Simulation summary

Q: What does r²SCAN give for ScYGe2O7 (C2)?
A: The distance to the next valence band is 0.10 eV.

Q: What does r²SCAN and r²SCAN+rVV10 give for W3MoSe2S6 (P-6m2) (remark: signs depend on the cell's orientation)?
A: The ions' part of the Pockels coefficient (r22) is 0.02 pm/V.

Task: estimate the r²SCAN result for Ca2MgPtO6 (P21/c) (remark: may be too low, without LO-TO splitting).
Answer: highest phonon frequency 706 cm-1

Q: What does r²SCAN give for ordered Y3AsTe0.5S1.5 (C2/m)?
A: The volume is 23.6 Å³/atom.